First-principles data

PBE gives a neutral arsenic-on-silver antisite defect (As_Ag) in strontium silver nickel arsenide SrAgNiAs2 in I-4m2 (25-atom simulation cell, +2% equibiaxial strain parallel to (001)) a density of electronic states g(E) within roughly 0.4 eV on either side of the Fermi level of 0.430 states/eV per atom.
PBEsol predicts that chromium mononitride in I4/mmm (sheared by +0.75% between the [110] and [001] axes) (remark: doubtful) has a density of electronic states g(E) within roughly 0.4 eV on either side of the Fermi level of 0.631 states/eV per atom.